DFT (r2SCAN) run on Fe₂AlGe (space group P4/mmm) finished: unit-cell volume = 49.12 Å³, number of formula units Z = 1
BLYP run on cubic barium zirconate finished: unit-cell volume = 78.01 Å³, number of atoms in the cell = 5, volume per atom = 15.60 Å³
DFT (PBEsol) run on TaNbCr4Mo2 (space group P-4m2) finished: unit-cell volume = 110.3 Å³, number of formula units Z = 1
DFT (r2SCAN) run on TiPd2Al7 (space group I4/mmm) finished: unit-cell volume (Z = 2) = 329.6 Å³
SevenNet-l3i5 (machine-learned potential) run on bcc tin finished: unit-cell volume (2 atoms) = 55.76 Å³
r2SCAN+rVV10 run on Al₂GeS (space group I4̄2d) finished: unit-cell volume (Z = 4) = 347.5 Å³
DFT (r2SCAN) run on ScNi2Pd4 (space group Cmmm) finished: unit-cell volume (28 atoms) = 396.8 Å³, volume per atom = 14.17 Å³
r2SCAN+rVV10 run on Ag₂CdGeS₄ (space group I4̄) finished: unit-cell volume = 363.0 Å³, number of formula units Z = 2
AM05 run on Cu2Co2PtNi (space group P4/mmm) finished: unit-cell volume = 69.33 Å³, number of atoms in the cell = 6, volume per atom = 11.56 Å³
DFT (r2SCAN) run on Na4BaO3 (space group R-3) finished: unit-cell volume (hexagonal axes) = 762.7 Å³, number of formula units Z = 6
DFT (PBEsol) run on ordered B₂CSe₀.₇₅S₀.₂₅ (space group C2) finished: unit-cell volume = 303.4 Å³, number of atoms in the cell = 32
SG4 run on Na2Ag2Br3I (space group P4/mmm) finished: unit-cell volume = 204.3 Å³, number of formula units Z = 1, volume per atom = 25.53 Å³
r2SCAN+U run on Ni8Co3Mn3O16 (space group C2/m) finished: unit-cell volume = 593.4 Å³, number of atoms in the cell = 60
r2SCAN+U+rVV10 run on MoOF2 (space group Immm) finished: unit-cell volume (8 atoms) = 103.6 Å³
DFT-LDA run on HfScW₂Mo₂ (space group Imm2) finished: unit-cell volume (Z = 2) = 208.5 Å³
DFT (PBEsol) run on Ga₅AlN₆ (space group P3m1) finished: unit-cell volume = 134.7 Å³, number of formula units Z = 1, volume per atom = 11.22 Å³